First-principles data

Formula & Symmetry & Functional & Result \\
\hline
Pd2NdO4 & I41/a & DFT (r2SCAN) & electrons per atom (filled shells, Nd 5d) 1.2; band centre from the Fermi level (filled shells, Nd 5d) -3.62 eV; electrons per atom (filled shells, Pd 4d) 8.4; band centre from the Fermi level (filled shells, Pd 4d) -2.79 eV; electrons per atom (filled shells, O 2p) 4.9; band centre from the Fermi level (filled shells, O 2p) -3.29 eV \\
NiH2P2O6·6H2O & P21/c & r²SCAN+U+rVV10 & electrons per atom (filled shells, O 2p) 5.0; band centre from the valence band top (filled shells, O 2p) -3.61 eV \\
CsInH2P2O8 & P-1 & DFT (r2SCAN) & electrons per atom (filled shells, Cs 5p) 6.0; band centre from the valence band top (filled shells, Cs 5p) -5.92 eV; electrons per atom (filled shells, In 5s) 0.5; band centre from the valence band top (filled shells, In 5s) -6.27 eV; electrons per atom (filled shells, In 5p) 0.8; band centre from the valence band top (filled shells, In 5p) -4.60 eV \\
Ir2AuGa2 & P4/mbm & DFT (r2SCAN) & electrons per atom (filled shells, Ga 4p) 2.2; band centre from the Fermi level (filled shells, Ga 4p) -4.32 eV \\
BaPdF4 & Fddd & DFT (r2SCAN) & electrons per atom (filled shells, Ba 5p) 5.9; band centre from the valence band top (filled shells, Ba 5p) -11.25 eV; electrons per atom (filled shells, Pd 4d) 8.4; band centre from the valence band top (filled shells, Pd 4d) -1.26 eV; electrons per atom (filled shells, F 2p) 5.7; band centre from the valence band top (filled shells, F 2p) -4.24 eV \\
ScAc3Tl4S8 & R-3m & r²SCAN+rVV10 & electrons per atom (filled shells, Tl 6s) 1.9; band centre from the valence band top (filled shells, Tl 6s) -4.39 eV; electrons per atom (filled shells, Tl 6p) 0.9; electrons per atom (filled shells, Sc 3d) 1.5; electrons per atom (filled shells, Ac 6d) 1.8; electrons per atom (filled shells, Ac 5f) 0.5 \\
La3Ir3Zn2 & Cmcm & DFT (r2SCAN) & electrons per atom (filled shells, La 5d) 2.3; band centre from the Fermi level (filled shells, La 5d) -2.61 eV; electrons per atom (filled shells, La 4f) 0.2; band centre from the Fermi level (filled shells, La 4f) -1.95 eV; electrons per atom (filled shells, Ir 5d) 8.2; band centre from the Fermi level (filled shells, Ir 5d) -2.33 eV \\
VZrAs & P21/m & DFT (r2SCAN) & electrons per atom (filled shells, As 4p) 3.7; band centre from the Fermi level (filled shells, As 4p) -4.60 eV \\
HfNiTe2 & Cmce & r²SCAN+rVV10 & electrons per atom (filled shells, Te 5p) 4.3; band centre from the Fermi level (filled shells, Te 5p) -3.36 eV \\
AmLiRbO3 & Cmcm & DFT (r2SCAN) & electrons per atom (filled shells, O 2p) 4.9; band centre from the Fermi level (filled shells, O 2p) -3.38 eV \\
CaPd4Sb2 & P42/mnm & DFT (r2SCAN) & electrons per atom (filled shells, Pd 4d) 9.4; band centre from the Fermi level (filled shells, Pd 4d) -3.02 eV; electrons per atom (filled shells, Sb 5s) 1.6; band centre from the Fermi level (filled shells, Sb 5s) -10.04 eV; electrons per atom (filled shells, Sb 5p) 3.7; band centre from the Fermi level (filled shells, Sb 5p) -3.66 eV \\
LaTl3O6 & P21/m & DFT (r2SCAN) & electrons per atom (filled shells, La 4f) 0.2; band centre from the valence band top (filled shells, La 4f) -1.19 eV; electrons per atom (filled shells, O 2p) 4.9; band centre from the valence band top (filled shells, O 2p) -1.78 eV \\
GaPd4MgSc2 & R-3m & DFT (r2SCAN) & electrons per atom (filled shells, Ga 4p) 2.6; band centre from the Fermi level (filled shells, Ga 4p) -2.97 eV \\
CdPbCs2Br6 & Fm-3m & r²SCAN+rVV10 & electrons per atom (filled shells, Cs 5p) 6.0; band centre from the valence band top (filled shells, Cs 5p) -7.41 eV; electrons per atom (filled shells, Pb 6s) 2.0; band centre from the valence band top (filled shells, Pb 6s) -6.58 eV; electrons per atom (filled shells, Pb 6p) 1.4; electrons per atom (filled shells, Cd 4d) 10 \\
rosiaite-type MnSb2O6 & - & r²SCAN+U & electrons per atom (filled shells, Mn 3d) 5.1; band centre from the valence band top (filled shells, Mn 3d) -1.78 eV; electrons per atom (filled shells, Sb 5s) 0.7; band centre from the valence band top (filled shells, Sb 5s) -8.60 eV; electrons per atom (filled shells, Sb 5p) 1.1; band centre from the valence band top (filled shells, Sb 5p) -5.21 eV \\
PbGa2At6 & R3 & r²SCAN+rVV10 & electrons per atom (filled shells, Pb 6p) 1.7; band centre from the valence band top (filled shells, Pb 6p) -2.71 eV; electrons per atom (filled shells, At 6p) 5.1; band centre from the valence band top (filled shells, At 6p) -1.83 eV \\
Rh3LaSi2 & Imma & DFT (r2SCAN) & electrons per atom (filled shells, Si 3p) 2.7; band centre from the Fermi level (filled shells, Si 3p) -4.12 eV \\
Sc5Ir4Cu & P4/mmm & DFT (r2SCAN) & electrons per atom (filled shells, Sc 3d) 1.9; band centre from the Fermi level (filled shells, Sc 3d) -2.71 eV; electrons per atom (filled shells, Ir 5d) 8.1; band centre from the Fermi level (filled shells, Ir 5d) -2.98 eV; electrons per atom (filled shells, Cu 3d) 9.7; band centre from the Fermi level (filled shells, Cu 3d) -3.22 eV \\
SnIn2Ir2RuY3 & Amm2 & DFT (r2SCAN) & electrons per atom (filled shells, Sn 5p) 2.7; band centre from the Fermi level (filled shells, Sn 5p) -3.20 eV \\
CrIn2TlBr6 & P21/c & r²SCAN+U+rVV10 & electrons per atom (filled shells, Cr 3d) 4.5; band centre from the valence band top (filled shells, Cr 3d) -2.97 eV; electrons per atom (filled shells, Br 4p) 5.3; band centre from the valence band top (filled shells, Br 4p) -2.62 eV \\
In2Sc & I41/amd & DFT (r2SCAN) & electrons per atom (filled shells, Sc 3d) 1.9; band centre from the Fermi level (filled shells, Sc 3d) -1.37 eV; electrons per atom (filled shells, In 5s) 1.1; band centre from the Fermi level (filled shells, In 5s) -5.53 eV; electrons per atom (filled shells, In 5p) 2.2; band centre from the Fermi level (filled shells, In 5p) -2.97 eV \\
Zr2Ac2O7 & Fd-3m & DFT (r2SCAN) & electrons per atom (filled shells, O 2p) 4.9; band centre from the valence band top (filled shells, O 2p) -1.53 eV \\
Ga3Y8Se4S & R-3m & DFT (r2SCAN) & electrons per atom (filled shells, Se 4p) 4.6; band centre from the Fermi level (filled shells, Se 4p) -4.44 eV; electrons per atom (filled shells, S 3p) 4.7; band centre from the Fermi level (filled shells, S 3p) -4.75 eV \\
In2NaRbBr8 & I-4m2 & r²SCAN+rVV10 & electrons per atom (filled shells, Rb 4p) 6.0; band centre from the valence band top (filled shells, Rb 4p) -8.65 eV; electrons per atom (filled shells, In 5s) 0.9; band centre from the valence band top (filled shells, In 5s) -5.45 eV; electrons per atom (filled shells, In 5p) 1.4; electrons per atom (filled shells, Br 4p) 5.5 \\
Rb2CeCu3Te5 & C2/m & r²SCAN+rVV10 & electrons per atom (filled shells, Rb 4p) 6.0; band centre from the Fermi level (filled shells, Rb 4p) -11.42 eV; electrons per atom (filled shells, Ce 5d) 2.2; electrons per atom (filled shells, Ce 4f) 1.3; band centre from the Fermi level (filled shells, Ce 4f) -0.37 eV; electrons per atom (filled shells, Cu 3d) 9.8 \\
HfNiRuZn & Pmmm & DFT (r2SCAN) & electrons per atom (filled shells, Zn 3d) 9.9; band centre from the Fermi level (filled shells, Zn 3d) -7.44 eV \\
Cu2AgAu2Al2 & C2/m & DFT (r2SCAN) & electrons per atom (filled shells, Al 3p) 2.6; band centre from the Fermi level (filled shells, Al 3p) -4.40 eV \\
GaBaLiF6 & P312 & DFT (r2SCAN) & electrons per atom (filled shells, Ba 5p) 5.9; band centre from the valence band top (filled shells, Ba 5p) -8.15 eV; electrons per atom (filled shells, Ga 4s) 0.4; band centre from the valence band top (filled shells, Ga 4s) -4.29 eV; electrons per atom (filled shells, Ga 4p) 0.6; band centre from the valence band top (filled shells, Ga 4p) -2.52 eV \\
AgNaKSb & P21/m & r²SCAN+rVV10 & electrons per atom (filled shells, Sb 5p) 4.5; band centre from the valence band top (filled shells, Sb 5p) -1.07 eV \\
SrPd4P2 & Cmmm & DFT (r2SCAN) & electrons per atom (filled shells, Pd 4d) 9.3; band centre from the Fermi level (filled shells, Pd 4d) -3.07 eV; electrons per atom (filled shells, P 3p) 3.7; band centre from the Fermi level (filled shells, P 3p) -4.41 eV \\
In2Ti6P & P-62m & DFT (r2SCAN) & electrons per atom (filled shells, Ti 3d) 2.9; band centre from the Fermi level (filled shells, Ti 3d) -1.27 eV; electrons per atom (filled shells, In 5s) 1.2; band centre from the Fermi level (filled shells, In 5s) -5.98 eV; electrons per atom (filled shells, In 5p) 2.7; band centre from the Fermi level (filled shells, In 5p) -2.22 eV \\
Ga2AgLa3 & P4/mmm & DFT (r2SCAN) & electrons per atom (filled shells, La 5d) 2.2; band centre from the Fermi level (filled shells, La 5d) -1.74 eV; electrons per atom (filled shells, La 4f) 0.2; band centre from the Fermi level (filled shells, La 4f) -1.08 eV; electrons per atom (filled shells, Ag 4d) 9.8; band centre from the Fermi level (filled shells, Ag 4d) -4.92 eV \\